1. Si:P (30 nm, 1×10²¹ cm⁻³) on Si:B (1×10¹⁸ cm⁻³) annealed 0.1 s at 1250 °C with interstitial ratio CI/CI* = 0.4: VASP (LDA) Rsh 106 Ω/sq, electrically active surface concentration 40.7 10¹⁹ cm⁻³